Simulation summary

r2SCAN meta-GGA run on Au₂GeO₃ [Cc] (remark: without LO-TO splitting) finished: highest zone-center phonon frequency = 845 cm⁻¹
PET-OMat-S (machine-learned potential) run on ZrTiV₃Co [R3m] (remark: without LO-TO splitting) finished: highest zone-center phonon frequency = 332 cm⁻¹